Simulation summary

Pb2BiNbO6 (space group I4/m) by r2SCAN meta-GGA -> volume of the conventional unit cell (20 atoms) 299.6 Å³
La2InF2 (space group I4/mmm) by r2SCAN meta-GGA -> unit-cell volume (Z = 2) 226.3 Å³, volume per atom 22.63 Å³
Co2HfAl (space group Fm-3m) by r2SCAN meta-GGA -> unit cell volume (Z = 4) 219.2 Å³
EuIn2As2 (space group P63/mmc) by PBE+D3 -> cell volume (10 atoms) 272.9 Å³, volume per atom 27.29 Å³
BaPtO3 (space group Cmcm) by PET-OMat-S+D3(BJ) (machine-learned potential) -> volume of the unit cell (20 atoms) 278.4 Å³, volume per atom 13.92 Å³
RbAsTe2 (space group P4/mbm) by r2SCAN meta-GGA -> conventional cell volume 287.6 Å³, number of formula units Z 2, volume per atom 35.94 Å³
tetragonal spinel CoMn2O4 by r²SCAN+U+rVV10 -> conventional cell volume 302.1 Å³, number of formula units Z 4
TaCuSi (space group P63/mmc) by SevenNet-0 (machine-learned potential) -> volume of the unit cell 83.98 Å³, number of atoms in the cell 6, volume per atom 14.00 Å³
rutile SnO2 (space group P42/mnm) by TM -> unit-cell volume 73.82 Å³, number of atoms in the cell 6
CH3NH3SnI3 (space group Pm) by r²SCAN+rVV10 -> cell volume (12 atoms) 239.0 Å³, volume per atom 19.92 Å³
MgB (space group R-3m) by r²SCAN+rVV10 -> unit cell volume (hexagonal axes, Z = 6) 150.9 Å³
PbSnTe2 (space group R-3m) by BEEF-vdW -> cell volume (hexagonal axes, Z = 6) 847.9 Å³
LiCdSeI (space group R3m) by DFT (PBEsol) -> volume of the unit cell (hexagonal axes, Z = 3) 355.5 Å³
InGa3As3P (space group Cm) by GFN1-xTB (tight binding) -> unit cell volume (16 atoms) 382.5 Å³
Ca6N2PSb (space group P4/mmm) by DFT (PBEsol) -> volume of the unit cell (10 atoms) 213.1 Å³, volume per atom 21.31 Å³
SnGe (space group P63mc) by r2SCAN meta-GGA -> unit cell volume 115.0 Å³, number of formula units Z 2
Bi (space group Im-3m) by DFT (PBE) -> unit cell volume 63.07 Å³, number of atoms in the cell 2
CsKS2 (space group Imm2) by HSE06 hybrid DFT -> cell volume V 313.9 Å³, number of atoms in the cell 8
CoFe (space group Pnma) by MACE-MPA-0 (machine-learned potential) -> volume of the unit cell 92.74 Å³, number of formula units Z 4
YbAuIn2 (space group Cmcm) by DFT (PBEsol) -> conventional cell volume (Z = 4) 361.7 Å³
VNi (space group P4/mmm) by revTPSS -> conventional cell volume 22.87 Å³, number of formula units Z 1
V2ZnCu (space group P4mm) by PET-MAD-S 1.6 (machine-learned potential) -> conventional cell volume 52.22 Å³, number of atoms in the cell 4
Cu2MoO4 (space group I41/amd) by r2SCAN meta-GGA -> volume of the conventional unit cell (28 atoms) 2169 Å³, volume per atom 77.47 Å³
AgAlS2 (space group Amm2) by DFT (PBEsol) -> conventional cell volume 668.3 Å³, number of atoms in the cell 32